DFT results

NiAgCu12Ge2 (Imm2) / r²SCAN / mean Ni–neighbor distance (12 nearest neighbors): 2.546 angstrom